[PBE+D2] KSr2AsI2 (P-6m2): unit cell volume (Z = 1) = 229.0 Å³
[r2SCAN+rVV10] C19H17NS (No. 2): conventional cell volume = 712.9 Å³, number of formula units Z = 2